crystal	space group	method	remark	result
tetragonal FeVW	P4/nmm	TM	doubtful	unit cell volume 80.72 Å³; number of formula units Z 2
Mg5Au	P4/mmm	SCAN	-	unit cell volume (Z = 1) 124.3 Å³
orthorhombic O$_4$Ra$_3$Sr	Cmmm	HSE06	-	unit cell volume (16 atoms) 348.4 Å³; volume per atom 21.77 Å³
rhombohedral CoIr$_3$Ta$_2$	R$\bar{3}$m	SevenNet-0 (machine-learned potential)	-	unit cell volume (hexagonal axes, 18 atoms) 270.0 Å³
orthorhombic CGe$_4$Si$_4$Ta	Imm2	PBE	-	unit cell volume 395.7 Å³; number of atoms in the cell 20
monoclinic Fe$_3$La$_2$Si$_6$Y	C2/m	HSE06	-	unit cell volume 412.9 Å³; number of atoms in the cell 24
tetragonal NSc$_2$Zn	P4/nmm	r2SCAN	-	unit cell volume (8 atoms) 120.5 Å³
cubic MgRhScZn	F$\bar{4}$3m	r2SCAN	-	unit cell volume (Z = 4) 264.6 Å³